Formula & Space group & System & Functional & Remark & Result \\
\hline
LaSc2Zr & P4/mmm & - & DFT-r2SCAN & - & net magnetic moment 0.00 μB/atom \\
tetragonal SrCaZn₂Cl₈ & I4̄ & sheared by +3.6% between the [001] and [110] axes & DFT-r2SCAN & - & lowest optical phonon at the zone centre (negative if imaginary) 63.02 cm⁻¹; mean electronic relative permittivity 3.072; long-wavelength refractive index (mean over directions) 1.753 \\
rhombohedral Bi₂MgS₄ & R3̄m & - & r²SCAN+rVV10 & - & bulk modulus 40 GPa \\
orthorhombic ordered YIn₂.₅Ga₀.₅ & Pbam & - & DFT-r2SCAN & - & mean Bader basin volume (Y) 17.0 Å³; mean Bader basin volume (In) 26.4 Å³; mean Bader basin volume (Ga) 24.0 Å³ \\
trigonal Ge₂Te₃ & P3̄1m & at 300 kelvin & r²SCAN+rVV10 & - & median free path (heat carriers) 31 nm; median speed (heat carriers) 1.7 km/s; median lifetime (heat carriers) 17 ps \\
cubic Ag₃Sn₂Ge₃P₆ & I4̄3m & - & HSE06+SOC & - & undoped Seebeck coefficient with scattering by density of states (300 K) -748 μV/K; undoped Seebeck coefficient with scattering by density of states (600 K) -326 μV/K; undoped Seebeck coefficient with scattering by density of states (900 K) -168 μV/K \\
Ti4CN3 & Pm-3m & neutral N vacancy, N-rich & DFT-r2SCAN & - & unrelaxed formation energy 3.55 eV; change of net moment 0.0 μB \\
rhombohedral Ca₃As₂ & R3̄c & - & r²SCAN+rVV10 & - & mean Bader charge (Ca) 1.42 e; mean Bader charge (As) -2.13 e \\
ZnFeSi2O6 & C2/c & (010) surface & r²SCAN+U+rVV10 & - & surface ionization energy 5.45 eV \\
FrLiPo & P4/nmm & at 300 K & r²SCAN+rVV10 & - & median speed (heat carriers along the worst direction) 0.67 km/s; median lifetime (heat carriers along the worst direction) 14 ps \\
monoclinic V₂O₅(001)/tetragonal HgCdTe₂(100) [zincblende (110)] interface & - & - & r²SCAN+rVV10 with HSE06 band edges & - & valence offset (film less substrate) -2.71 eV; conduction offset (film less substrate) -0.310 eV \\
orthorhombic MnCo₃Ge₂ & Pmma & - & DFT-r2SCAN & - & volume 12.0 Å³/atom \\
hexagonal Mn₃Fe₃Si₂B & P6̄2m & - & DFT-r2SCAN & - & formation energy -0.28 eV/atom \\
monoclinic HfVO₄ & C2/m & - & r²SCAN+U & - & vibrational free energy (50 K) 70 meV/atom; vibrational free energy (100 K) 69 meV/atom; vibrational free energy (200 K) 60 meV/atom; vibrational free energy (298 K) 45 meV/atom; vibrational free energy (600 K) -39 meV/atom; vibrational free energy (1000 K) -204 meV/atom \\
rhombohedral Ca₂SCl₂ & R3̄m & - & r²SCAN+rVV10 & - & exfoliation energy 10.8 meV/Å²; exfoliation energy 30 meV/atom; exfoliation energy from a better stacking 11.6 meV/Å²; layer ionisation energy 7.39 eV \\
tetragonal TaNb₃CN₃ & P4mm & - & DFT-r2SCAN & - & lattice constant a 3.096 Å; lattice constant c 9.057 Å; density 9.823 g/cm³; mean distance to the nearest neighbour 2.195 Å \\
PtHg & - & thin (110)-oriented layer, approx. thickness 8 Å, Ag instead of the outermost Hg & DFT-HSE06 & - & work function 4.96 eV \\
monoclinic Ge₂Si & C2 & (100) face, 8.3-Å-thick slab passivated with hydrogen & HISS & - & surface ionization energy 5.66 eV \\
trigonal LiBaPO₄ & P31c & - & DFT-r2SCAN & - & distance to the next valence band 0.00 eV \\
tetragonal AgCuIn₂Te₄ & I4̄ & - & HSE06+SOC & - & undoped Seebeck coefficient with scattering by density of states (600 K) -623 μV/K; undoped Seebeck coefficient with scattering by density of states (900 K) -412 μV/K \\
CrAl6 & Cmcm & wavelength: 633, thickness: 10 & r²SCAN, from the optical spectrum & - & plasma energy of the free electrons 2.26 eV \\
tetragonal ordered Hf₀.₅Zr₀.₅Cu & P4mm & - & PET-OMAD-S (machine-learned potential) & - & formation energy -0.16 eV/atom \\
orthorhombic Bi₄Ti₃O₁₂ & Aea2 & V(O), Wyckoff position 8b at (0.06, 0.18, 0.44), most favourable chemical potential limit for the defect & r²SCAN with HSE06 band edges & further charges may be stable; By its imaginary polar vibration the perfect crystal would distort at 0 K, and these numbers are for the undistorted form & formation energy with Fermi level in mid gap 0.60 eV \\
monoclinic YCmCl₆ & C2 & - & r²SCAN+rVV10 & - & sizes of spin moments (with spin-orbit coupling, Cm) 6.50 μB; net spin moment (with spin-orbit coupling) 6.84 μB per formula unit \\
tetragonal AgUF₆ & P4₂/mcm & - & DFT-r2SCAN & - & density 5.99 g/cm³; energy above competing phases -55 meV/atom; cohesive energy 4.88 eV/atom \\
ZrGa6Al & Cmmm & - & DFT-r2SCAN & - & interband ε2 (0.5 eV) 94; interband ε2 (0.75 eV) 81; interband ε2 (1 eV) 74; interband ε2 (1.25 eV) 54; interband ε2 (1.5 eV) 49; interband ε2 (2 eV) 37 \\
hexagonal CsAlF₄ & P6̄2m & - & DFT-r2SCAN & - & gap slope with pressure 132 meV/GPa; calculated gap slope with log volume -4.80 eV; calculated least direct gap slope with log volume -4.99 eV; hydrostatic bulk modulus 36.2 GPa \\
monoclinic NaLaCl₄ & C2/c & - & r²SCAN+rVV10 & - & distance to the next valence band 0.01 eV \\
triclinic C₁₂H₇Cl₄NO₂S & P1̄ & - & r²SCAN+rVV10 & - & electron density of states mass 2.9 m_e; effective density of conduction states at 300 K 1.2e+20 per cm³; distance to the next conduction band 0.23 eV; hole mass 37 m_e; hole density of states mass 14 m_e; effective density of valence states at 300 K 1.3e+21 per cm³ \\
cubic LiScMgPt & F4̄3m & - & DFT-r2SCAN & - & calculated band gap 0.00 eV \\
tetragonal Pa₂Mo & I4/mmm & - & DFT-r2SCAN & - & formation energy -0.01 eV/atom \\
monoclinic SrSnS₂ & Cm & Ba(Sr), doped with 12.5% barium & DFT-r2SCAN & - & lattice constant a 6.036 Å; lattice constant b 5.976 Å; lattice constant c 6.040 Å; mean distance from the doped site to its 6 nearest neighbours 3.118 Å; change in volume per atom 1.132 % \\